Calculated properties

Crystal  Space group  Case  Theory  Remark  Result
tungsten dioxide  P63/mmc  temperature: 300, mass of: O, mass: 4.0  Boltzmann equation in r2SCAN+rVV10, with O's mass set to 4  -  mean lattice thermal conductivity at 300 K by the Boltzmann equation in r2SCAN, with one element's mass changed 326.42 W/(m K); lattice thermal conductivity in its best direction at 300 K by the Boltzmann equation in r2SCAN, with one element's mass changed 487.91 W/(m K); lattice thermal conductivity in its worst direction at 300 K by the Boltzmann equation in r2SCAN, with one element's mass changed 3.43 W/(m K); ratio of the best direction's lattice thermal conductivity to the worst's at 300 K by the Boltzmann equation in r2SCAN, with one element's mass changed 142.24; mean lattice thermal conductivity with one isotope of each element at 300 K by the Boltzmann equation in r2SCAN, with one element's mass changed 424.90 W/(m K); mean width of the phonons, as a share of their frequency, at 300 K by the Boltzmann equation in r2SCAN, with one element's mass changed 0.22 %
CaBiO3  P21/c  -  r²SCAN  -  elastic constant (C44) 56.3 GPa; elastic constant (C55) 42.0 GPa; elastic constant (C66) 63.3 GPa; elastic constant (C15) -5.2 GPa; elastic constant (C25) -16.2 GPa; elastic constant (C35) 15.4 GPa
tantalum dioxide  I41/a  +1.5% shear strain between [110] and [001]  GGA-PBEsol  -  lowest optical phonon at the zone centre (negative if imaginary) 47.35 cm⁻¹
Pd5AuIn3  P63/mcm  -  r²SCAN  -  shear modulus 35 GPa; Young's modulus 98 GPa
La4P3S  Cmmm  -  r2SCAN+rVV10  -  nearest neighbours (La–P) 2.98 Å; nearest neighbours (La–S) 3.02 Å
C12H32Br2NiO4S6  P-1  -  r2SCAN+rVV10  -  electron density of states mass 14 m_e; effective density of conduction states at 300 K 1.3e+21 per cm³; distance to the next conduction band of its spin 0.07 eV; hole mass 36 m_e; hole density of states mass 10 m_e; effective density of valence states at 300 K 8.4e+20 per cm³
Y2C3(100) on a Ru(10-10) substrate  -  -  r2SCAN+rVV10  -  work of separation 3.05 J/m²; shortest distance across 2.07 Å; contact potential -1.87 eV
Cd7S2Se2Te3  R3m  -  Stillinger-Weber (force field)  without LO-TO splitting  highest zone-center phonon 347 cm⁻¹
(Ta0.25Nb0.75)2O5  C2/c  random solid solution  r²SCAN  -  formation energy -2.9 eV per atom
BaCu2SiTe4  I222  holes  r2SCAN+SOC  The undoped crystal's own electrons and holes change the coefficient by 10 μV/K or more up to 10¹⁹ per cm³ at 300 K, up to 10¹⁹ at 600 K and up to 10²⁰ at 900 K, and the second set's often at heavier doping and lower temperature too. Those values, of which some even have their sign reversed, hang on the gap, and on giving electrons and holes the same relaxation time. r2SCAN usually makes a gap too narrow. HSE06 gives these bands a gap of 0.59 eV  highest power factor over relaxation time (300 K) 3.0 ×10¹⁰ W/(m K² s); highest power factor over relaxation time (600 K) 7.8 ×10¹⁰ W/(m K² s); highest power factor over relaxation time (900 K) 12 ×10¹⁰ W/(m K² s)
NaNO  P21/c  -  r²SCAN  -  mean Bader basin volume (Na) 8.3 Å³; mean Bader basin volume (N) 11.5 Å³; mean Bader basin volume (O) 14.9 Å³
orthorhombic BaTiO3(010)/TiNiSn(110) heterojunction  -  -  r2SCAN+rVV10 with HSE06 band edges  -  valence offset (film less substrate) -3.39 eV; conduction offset (film less substrate) -0.466 eV